Task: estimate the r²SCAN result for the BaMg₂Ti₂O₇ (110) surface (Imm2, orthorhombic) (outermost layer half a plane of O, subsurface Ba, from the bulk band edges).
Answer: surface electron affinity 1.37 eV